Calculated properties

1. ScSiSe3 (space group R-3), sheet, 2 layers: r2SCAN+D3(BJ) energy of cleavage 0.32 J/m²